Simulation summary

| compound | symmetry | theory | cell volume per atom [Å3/atom] |
|---|---|---|---|
| triclinic Nb₂SeO₆ | P1̄, #2 | r2SCAN+rVV10 | 13.5 |
| rhombohedral KZr₂(AsO₄)₃ | R3̄c, #167 | r2SCAN meta-GGA | 16.4 |